Computed values

| formula | space group | case | method | gaps to the conduction edge at other points (near k = (0.37, 0, 0)) [eV] |
|---|---|---|---|---|
| Hf0.9Zr0.1O2 | Pbca | random mixed crystal | HSE06 | 5.88 |